Computed values

With r²SCAN+rVV10, we obtain for Cs2P3 in Fddd an electron mass (along a) of 0.91 m_e, an electron mass (along c) of 2.2 m_e and an electron mass (along b) of 2.4 m_e.
With r²SCAN, we obtain for LaBi2O4Cl in P4/mmm an electron mass (in the ab plane) of 0.25 m_e and an electron mass (along c) of 0.59 m_e.
With r²SCAN, we obtain for Na2MgSiO4 in Pna21 an electron mass (along a) of 0.46 m_e, an electron mass (along c) of 0.47 m_e and an electron mass (along b) of 0.47 m_e.
Calculations on Ca2FeN2 in Pnma with r²SCAN yield an electron mass (along b) of 0.52 m_e, an electron mass (along a) of 3.9 m_e and an electron mass (along c) of 11 m_e.
Calculations on Zr3SiO8 in I-42m with r²SCAN yield an electron mass (in the ab plane) of 1.6 m_e and an electron mass (along c) of 5.5 m_e.
Calculations on SrMnN2 in Cmce with r²SCAN yield an electron mass (along b) of 2.0 m_e, an electron mass (along c) of 2.9 m_e and an electron mass (along a) of 6.3 m_e.
With r²SCAN+U, we obtain for Mn7SbO8(AsO4) in Imma an electron mass (along a) of 0.37 m_e, an electron mass (along b) of 0.38 m_e and an electron mass (along c) of 0.40 m_e.
With r²SCAN+U, we obtain for Ag3Mn(PO4)2 in P-1 an electron mass (at 23° from a) of 8.2 m_e, an electron mass (at 4° from [011]) of 11 m_e and an electron mass (at 28° from the normal to the ac plane) of 49 m_e.
Calculations on CuMoTeO6 in P-421m with r²SCAN+rVV10 yield an electron mass (in the ab plane) of 3.1 m_e and an electron mass (along c) of 15 m_e.
With r²SCAN, we obtain for Sr2TbCu2GaO7 in Ima2 an electron mass (along c) of 0.69 m_e, an electron mass (along b) of 0.70 m_e and an electron mass (along a) of 43 m_e.
With r²SCAN, we obtain for BaYbSi4N7 in P63mc an electron mass (in the ab plane) of 6.9 m_e and an electron mass (along c) of 27 m_e.
Calculations on Rb2PdSe2 in Immm with r²SCAN+rVV10 yield an electron mass (along a) of 0.42 m_e, an electron mass (along b) of 0.59 m_e and an electron mass (along c) of 9.3 m_e.